Computed values

formula  symmetry  method  result
Mg2Pb2SnS5  No. 160  HISS  unit-cell volume (hexagonal axes) 672.6 Å³; number of atoms in the cell 30
magnesium aluminium oxide  No. 160  rigid-ion Morse (force field)  unit-cell volume (hexagonal axes) 1573 Å³; number of formula units Z 24; volume per atom 9.365 Å³
tetragonal sodium tetrathiophosphate  -  r²SCAN+rVV10  unit-cell volume 333.0 Å³; number of atoms in the cell 16
VAlO3  No. 148  MACE-MPA-0 (machine-learned potential)  unit-cell volume (hexagonal axes, 30 atoms) 289.2 Å³
zinc monoselenide  No. 36  GGA-PBEsol  unit-cell volume (8 atoms) 179.4 Å³
Ti2Nb3MoSi2  C2  PET-MAD-S 1.6 (machine-learned potential)  unit-cell volume (16 atoms) 251.2 Å³
Ti3NiIr2GaAl2  No. 38  r2SCAN meta-GGA  unit-cell volume 263.5 Å³; number of atoms in the cell 18; volume per atom 14.64 Å³
rock-salt titanium(IV) carbide  No. 225  optB88-vdW  unit-cell volume (8 atoms) 82.00 Å³; volume per atom 10.25 Å³